First-principles data

| compound | symmetry | method | result |
|---|---|---|---|
| CaSr$_6$Ba | #200 | r²SCAN | cohesive energy 1.81 eV/atom; density 2.60 g/cm³ |
| SrCa | Pmmn | r²SCAN | cohesive energy 1.92 eV/atom; density 2.14 g/cm³ |
| NpSc$_3$Cs$_3$S$_8$ | #166 | r²SCAN+rVV10 | cohesive energy 4.95 eV/atom; density 4.13 g/cm³; formation energy with spin-orbit coupling -1.999 eV/atom |
| Ca$_2$Sr$_3$Ba$_6$ | #12 | r²SCAN | cohesive energy 1.94 eV/atom; density 2.92 g/cm³ |